Calculated properties

- trigonal Pd₃Zn₂Al in P-3m1: DFT-r2SCAN mean Bader basin volume (Pd) 18.3 Å³, mean Bader basin volume (Zn) 11.2 Å³, mean Bader basin volume (Al) 6.7 Å³
- In2TaF8 in P-1: r2SCAN+rVV10 mean Bader basin volume (In) 20.9 Å³, mean Bader basin volume (Ta) 8.6 Å³, mean Bader basin volume (F) 15.0 Å³
- Cs3KCd2Sn2 in Pm: DFT-r2SCAN mean Bader basin volume (Cs) 44.6 Å³, mean Bader basin volume (K) 28.4 Å³, mean Bader basin volume (Cd) 40.0 Å³, mean Bader basin volume (Sn) 57.6 Å³
- orthorhombic La₆Ga₅Al in Immm: DFT-r2SCAN mean Bader basin volume (La) 24.9 Å³, mean Bader basin volume (Ga) 29.0 Å³, mean Bader basin volume (Al) 29.7 Å³
- K2GaI5 in I4mm: r2SCAN+rVV10 mean Bader basin volume (K) 25.4 Å³, mean Bader basin volume (Ga) 14.8 Å³, mean Bader basin volume (I) 51.7 Å³
- orthorhombic ZnAl₃ in Cmmm: DFT-r2SCAN mean Bader basin volume (Zn) 17.1 Å³, mean Bader basin volume (Al) 15.1 Å³
- triclinic Rb₂HgAcF₈ in P-1: DFT-r2SCAN mean Bader basin volume (Rb) 24.9 Å³, mean Bader basin volume (Hg) 16.8 Å³, mean Bader basin volume (Ac) 21.9 Å³, mean Bader basin volume (F) 15.8 Å³
- orthorhombic Cu₃GaTe₄ in Pmn2₁: r2SCAN+rVV10 mean Bader basin volume (Cu) 16.3 Å³, mean Bader basin volume (Ga) 18.1 Å³, mean Bader basin volume (Te) 34.4 Å³
- CaAu2Al2 in P4/nmm: DFT-r2SCAN mean Bader basin volume (Ca) 14.3 Å³, mean Bader basin volume (Au) 33.8 Å³, mean Bader basin volume (Al) 9.3 Å³
- IrCu4Zn3 in Immm: DFT-r2SCAN mean Bader basin volume (Ir) 18.7 Å³, mean Bader basin volume (Cu) 12.0 Å³, mean Bader basin volume (Zn) 11.1 Å³
- monoclinic FrSc₅Te₈ in C2/m: r2SCAN+rVV10 mean Bader basin volume (Fr) 42.7 Å³, mean Bader basin volume (Sc) 11.8 Å³, mean Bader basin volume (Te) 43.1 Å³
- calciborite (calcium metaborate) in Pccn: DFT-r2SCAN mean Bader basin volume (Ca) 11.3 Å³, mean Bader basin volume (B) 1.4 Å³, mean Bader basin volume (O) 14.3 Å³
- hexagonal Y₅Ge₃O in P6₃/mcm: DFT-r2SCAN mean Bader basin volume (Y) 16.1 Å³, mean Bader basin volume (Ge) 33.0 Å³, mean Bader basin volume (O) 14.0 Å³
- hexagonal Y₃PtAg₂In₃ in P-62m: DFT-r2SCAN mean Bader basin volume (Y) 16.6 Å³, mean Bader basin volume (Pt) 26.0 Å³, mean Bader basin volume (Ag) 28.0 Å³, mean Bader basin volume (In) 24.2 Å³
- Ba2NF in I41/amd: DFT-r2SCAN mean Bader basin volume (Ba) 27.2 Å³, mean Bader basin volume (N) 21.4 Å³, mean Bader basin volume (F) 16.8 Å³
- VW5Mo4 in P4/mmm: DFT-r2SCAN mean Bader basin volume (V) 10.3 Å³, mean Bader basin volume (W) 17.0 Å³, mean Bader basin volume (Mo) 15.0 Å³